Simulation summary

Formula & Symmetry & Method & Result \\
\hline
Mo$_2$Ru$_3$Ir$_2$Rh & Amm2, No. 38 & PBEsol & unit-cell volume (16 atoms) 222.3 Å³ \\
Sc3Fe7B2 & R-3m & r²SCAN & conventional cell volume (hexagonal axes, 36 atoms) 457.2 Å³; volume per atom 12.70 Å³ \\
MgFe2Cr3O8 & R-3m & r²SCAN & unit cell volume (hexagonal axes) 432.6 Å³; number of formula units Z 3; volume per atom 10.30 Å³ \\
Pb2SiGe3 & P3m1 & MS-PBEl & unit cell volume 171.2 Å³; number of atoms in the cell 6 \\
Hf$_2$ZrGeO$_8$ & Amm2, No. 38 & PET-OMAD-S+D3(BJ) (machine-learned potential) & volume of the unit cell 254.0 Å³; number of formula units Z 2; volume per atom 10.58 Å³ \\
BaZrN$_2$ & I$\bar{4}$2d, No. 122 & PBEsol & unit cell volume (16 atoms) 301.9 Å³ \\
wurtzite H$_4$NF & - & PBE & unit-cell volume (Z = 2) 123.4 Å³ \\
Ru$_2$PAs & Pmn2$_1$, No. 31 & PBEsol & unit-cell volume 112.4 Å³; number of atoms in the cell 8 \\
Cd2Mg4S3Se3 & P3m1 & HSE06 & conventional cell volume 303.6 Å³; number of atoms in the cell 12; volume per atom 25.30 Å³ \\
CaGeN$_2$ & R$\bar{3}$m, No. 166 & r²SCAN & cell volume V (hexagonal axes) 212.7 Å³; number of formula units Z 3 \\
SrCaNCl & R3m, No. 160 & PBEsol & unit cell volume (hexagonal axes) 244.0 Å³; number of atoms in the cell 12 \\
GaB$_2$As$_3$ & P3m1, No. 156 & r²SCAN & volume of the conventional unit cell 99.35 Å³; number of formula units Z 1; volume per atom 16.56 Å³ \\
wurtzite indium monobismuthide & - & TM & unit-cell volume 151.3 Å³; number of formula units Z 2; volume per atom 37.82 Å³ \\
ZrGeTe$_4$ & Cmc2$_1$, No. 36 & PBE & conventional cell volume (24 atoms) 767.5 Å³; volume per atom 31.98 Å³ \\
Si$_7$C & Amm2, No. 38 & r²SCAN & cell volume (16 atoms) 279.2 Å³; volume per atom 17.45 Å³ \\
CoPtCu & Imm2, No. 44 & EAM (force field) & volume of the conventional unit cell (6 atoms) 72.85 Å³ \\
Y$_2$PBi & P4/nmm, No. 129 & PBEsol & unit cell volume (8 atoms) 233.8 Å³ \\
RuPd$_3$P$_5$ & Cc, No. 9 & r2SCAN+rVV10 & volume of the conventional unit cell 2252 Å³; number of formula units Z 16 \\
calcium titanium trioxide & P4mm, No. 99 & PBE & cell volume V (Z = 1) 63.78 Å³ \\
Sn$_5$Se$_6$ & R$\bar{3}$m, No. 166 & vdW-DF-cx & volume of the unit cell (hexagonal axes) 864.6 Å³; number of atoms in the cell 33 \\
Y4Mg3Cu2 & C2/m & r²SCAN & conventional cell volume 438.7 Å³; number of formula units Z 2; volume per atom 24.37 Å³ \\
zincblende aluminum monophosphide & - & r2SCAN+D3(BJ) & conventional cell volume 161.9 Å³; number of formula units Z 4; volume per atom 20.23 Å³ \\
Na$_2$HfBr$_6$ & P$\bar{3}$1m, No. 162 & r2SCAN+rVV10 & conventional cell volume (Z = 1) 272.2 Å³ \\
C$_{10}$H$_{24}$BrN$_2$NaO$_5$ & C2, No. 5 & r2SCAN+rVV10 & unit cell volume 721.5 Å³; number of atoms in the cell 86; volume per atom 8.390 Å³ \\